{"compound": "BaCoSn3", "space_group": "I4mm", "method": "SevenNet-l3i5 (machine-learned potential)", "unit cell volume [Å³]": 261.6, "number of formula units Z": 2, "volume per atom [Å³]": 26.16}